Calculated properties

ordered In0.75Ga0.25S [Pm, No. 6]
functional: PBE+D3(BJ)
volume of the conventional unit cell (8 atoms): 199.1 Å³
volume per atom: 24.89 Å³

Ru5Ge [Cmmm, No. 65]
functional: PET-OMat-S (machine-learned potential)
unit cell volume (12 atoms): 168.7 Å³

Al4Ni3Pt [R3, No. 146]
functional: CHGNet 0.3.0 (machine-learned potential)
conventional cell volume (hexagonal axes, 24 atoms): 315.3 Å³
volume per atom: 13.14 Å³

ordered Hf0.5Ti0.5S2 [Pmn21, No. 31]
functional: r²SCAN
unit-cell volume: 265.7 Å³
number of atoms in the cell: 12

BP [P-6m2, No. 187]
functional: GFN1-xTB (tight binding)
volume of the conventional unit cell (Z = 1): 22.01 Å³
volume per atom: 11.01 Å³

ordered GaSb0.5P1.5 [I-4m2, No. 119]
functional: PET-OMat-S (machine-learned potential)
unit-cell volume (12 atoms): 287.2 Å³

TaNaS3 [C2/m, No. 12]
functional: r²SCAN
unit cell volume: 913.6 Å³
number of formula units Z: 8

HfTh3Sb5 [P63/mcm, No. 193]
functional: r2SCAN+rVV10
volume of the unit cell: 486.4 Å³
number of formula units Z: 2